Calculated properties

Formula; Space group; Functional; Result
silver indium bromide (AgInBr4); P-42c; r2SCAN+rVV10; "V_zz(Ag) -0.77 ×10²¹ V/m²; Ag quadrupolar asymmetry parameter η_Q 0.00; V_zz(In) -2.77 ×10²¹ V/m²; In quadrupolar asymmetry parameter η_Q 0.47; In quadrupolar coupling constant C_Q (absolute value) 51.7 MHz; highest In NQR frequency 8.46 MHz"
lead magnesium chloride (Pb2MgCl6); P4_2/mnm; r2SCAN+rVV10; "V_zz(Pb) -5.04 ×10²¹ V/m²; Pb quadrupolar asymmetry parameter η_Q 0.68; V_zz(Mg) -0.27 ×10²¹ V/m²; Mg quadrupolar asymmetry parameter η_Q 0.29; Mg quadrupolar coupling constant C_Q (absolute value) 1.28 MHz; highest Mg NQR frequency 0.378 MHz"
platinum gallium arsenide (Pt3Ga2As); Cmcm; DFT-r2SCAN; "V_zz(Ga) -3.99 ×10²¹ V/m²; Ga quadrupolar asymmetry parameter η_Q 0.60; Ga quadrupolar coupling constant C_Q (absolute value) 16.5 MHz; highest Ga NQR frequency 8.72 MHz; V_zz(As) 3.56 ×10²¹ V/m²; As quadrupolar asymmetry parameter η_Q 0.70"
Y4InN2S; P-6m2; DFT-r2SCAN; "V_zz(In) -30.4 ×10²¹ V/m²; In quadrupolar asymmetry parameter η_Q 0.00; In quadrupolar coupling constant C_Q (absolute value) 568 MHz; highest In NQR frequency 94.7 MHz; V_zz(N) 0.19 ×10²¹ V/m²; N quadrupolar asymmetry parameter η_Q 0.00"
lanthanum bismuth sulfide (La3BiS2); P-3m1; r2SCAN+rVV10; "V_zz(Bi) 0.85 ×10²¹ V/m²; Bi quadrupolar asymmetry parameter η_Q 0.00; Bi quadrupolar coupling constant C_Q (absolute value) 8.66 MHz; highest Bi NQR frequency 1.44 MHz; V_zz(S) -0.63 ×10²¹ V/m²; S quadrupolar asymmetry parameter η_Q 0.00"
sodium palladium phosphide (Na2PdP); Cmcm; DFT-r2SCAN; "V_zz(Na) 0.54 ×10²¹ V/m²; Na quadrupolar asymmetry parameter η_Q 0.92; Na quadrupolar coupling constant C_Q (absolute value) 1.36 MHz; highest Na NQR frequency 0.771 MHz; V_zz(P) -3.91 ×10²¹ V/m²; P quadrupolar asymmetry parameter η_Q 0.44"
Y6SnP2Se3; C2/m; DFT-r2SCAN; "V_zz(Sn) 1.91 ×10²¹ V/m²; Sn quadrupolar asymmetry parameter η_Q 0.66; V_zz(P) 0.59 ×10²¹ V/m²; P quadrupolar asymmetry parameter η_Q 0.88"
Y2Pt9Bi; P4/mmm; DFT-r2SCAN; "V_zz(Y) 0.36 ×10²¹ V/m²; Y quadrupolar asymmetry parameter η_Q 0.00; V_zz(Bi) 5.50 ×10²¹ V/m²; Bi quadrupolar asymmetry parameter η_Q 0.00; Bi quadrupolar coupling constant C_Q (absolute value) 56.1 MHz; highest Bi NQR frequency 9.36 MHz"
MnRh2Te2Se2; C2/m; DFT-r2SCAN; "V_zz(Mn) 3.75 ×10²¹ V/m²; Mn quadrupolar asymmetry parameter η_Q 0.70; Mn quadrupolar coupling constant C_Q (absolute value) 29.9 MHz; highest Mn NQR frequency 8.32 MHz; V_zz(Rh) 2.69 ×10²¹ V/m²; Rh quadrupolar asymmetry parameter η_Q 0.56"
FeCl4; Cmmm; r2SCAN+U+rVV10; "V_zz(Fe) -2.58 ×10²¹ V/m²; Fe quadrupolar asymmetry parameter η_Q 0.27"
W2Cr3Fe intermetallic; R-3m; DFT-r2SCAN; "V_zz(Fe) -2.74 ×10²¹ V/m²; Fe quadrupolar asymmetry parameter η_Q 0.00"
BaSn2O2(OH)2; P21/m; r2SCAN+rVV10; "V_zz(Ba) -10.3 ×10²¹ V/m²; Ba quadrupolar asymmetry parameter η_Q 0.42; Ba quadrupolar coupling constant C_Q (absolute value) 58.8 MHz; highest Ba NQR frequency 30.3 MHz"
TlMnAsI6; P312; r2SCAN+U+rVV10; "V_zz(Tl) -2.87 ×10²¹ V/m²; Tl quadrupolar asymmetry parameter η_Q 0.00; V_zz(Mn) 0.011 ×10²¹ V/m²; Mn quadrupolar asymmetry parameter η_Q 0.12; Mn quadrupolar coupling constant C_Q (absolute value) 0.088 MHz; highest Mn NQR frequency 0.026 MHz"
FeAsSe; Pmn2_1; DFT-r2SCAN; "V_zz(Fe) -8.86 ×10²¹ V/m²; Fe quadrupolar asymmetry parameter η_Q 0.55; V_zz(As) 23.0 ×10²¹ V/m²; As quadrupolar asymmetry parameter η_Q 0.65; As quadrupolar coupling constant C_Q (absolute value) 173 MHz; highest As NQR frequency 92.4 MHz"
strontium nickel iridium germanide (Sr2Ni3IrGe4); P-4m2; DFT-r2SCAN; "V_zz(Sr) -0.64 ×10²¹ V/m²; Sr quadrupolar asymmetry parameter η_Q 0.03; Sr quadrupolar coupling constant C_Q (absolute value) 4.72 MHz; highest Sr NQR frequency 0.786 MHz"
RbHgSbSe3; P2_1/c; r2SCAN+rVV10; "V_zz(Rb) -2.04 ×10²¹ V/m²; Rb quadrupolar asymmetry parameter η_Q 0.57; Rb quadrupolar coupling constant C_Q (absolute value) 6.59 MHz; highest Rb NQR frequency 3.47 MHz; V_zz(Sb) -19.0 ×10²¹ V/m²; Sb quadrupolar asymmetry parameter η_Q 0.18"
TiCrMn; Imma; DFT-r2SCAN; "V_zz(Ti) -0.26 ×10²¹ V/m²; Ti quadrupolar asymmetry parameter η_Q 0.31; Ti quadrupolar coupling constant C_Q (absolute value) 1.55 MHz; highest Ti NQR frequency 0.329 MHz; V_zz(Cr) -1.54 ×10²¹ V/m²; Cr quadrupolar asymmetry parameter η_Q 0.44"
Ca2ZnPN; P21/m; DFT-r2SCAN; "V_zz(N) 2.46 ×10²¹ V/m²; N quadrupolar asymmetry parameter η_Q 0.66; N quadrupolar coupling constant C_Q (absolute value) 1.22 MHz; highest N NQR frequency 1.11 MHz"
lithium bismuth palladium oxide (LiBiPd2O4); P4/nmm; DFT-r2SCAN; "V_zz(Li) -0.05 ×10²¹ V/m²; Li quadrupolar asymmetry parameter η_Q 0.00; Li quadrupolar coupling constant C_Q (absolute value) 0.048 MHz; highest Li NQR frequency 0.024 MHz; V_zz(Bi) -44.2 ×10²¹ V/m²; Bi quadrupolar asymmetry parameter η_Q 0.00"
calcium cobalt boride (CaCo12B6); R-3m; DFT-r2SCAN; "V_zz(Ca) -0.43 ×10²¹ V/m²; Ca quadrupolar asymmetry parameter η_Q 0.00; Ca quadrupolar coupling constant C_Q (absolute value) 0.421 MHz; highest Ca NQR frequency 0.090 MHz; V_zz(B) 0.73 ×10²¹ V/m²; B quadrupolar asymmetry parameter η_Q 0.57"
Fe2RhPd3 intermetallic; Cmmm; DFT-r2SCAN; "V_zz(Fe) 1.96 ×10²¹ V/m²; Fe quadrupolar asymmetry parameter η_Q 0.20; V_zz(Rh) 1.65 ×10²¹ V/m²; Rh quadrupolar asymmetry parameter η_Q 0.45"
KNa2AgO2; Pnnm; DFT-r2SCAN; "V_zz(K) 5.15 ×10²¹ V/m²; K quadrupolar asymmetry parameter η_Q 0.06; K quadrupolar coupling constant C_Q (absolute value) 7.51 MHz; highest K NQR frequency 3.76 MHz; V_zz(Na) 2.88 ×10²¹ V/m²; Na quadrupolar asymmetry parameter η_Q 0.00"
Sr2PdAgIn4; Amm2; DFT-r2SCAN; "V_zz(Pd) 5.40 ×10²¹ V/m²; Pd quadrupolar asymmetry parameter η_Q 0.61; Pd quadrupolar coupling constant C_Q (absolute value) 86.2 MHz; highest Pd NQR frequency 24.3 MHz; V_zz(Ag) 4.77 ×10²¹ V/m²; Ag quadrupolar asymmetry parameter η_Q 0.46"
TiOs3Be8 intermetallic; P3m1; DFT-r2SCAN; "V_zz(Ti) -1.73 ×10²¹ V/m²; Ti quadrupolar asymmetry parameter η_Q 0.00; Ti quadrupolar coupling constant C_Q (absolute value) 10.4 MHz; highest Ti NQR frequency 2.22 MHz"